| compound | symmetry | theory | index of refraction at 589 nm for light polarized 36° from the c-axis | refractive index nb at 589 nm | n(589 nm) at 45° from the a axis |
|---|---|---|---|---|---|
| BiAuS₂ | No. 8 | r2SCAN+rVV10 shifted to the HSE06 gap | 3.71 | 4.35 | 4.60 |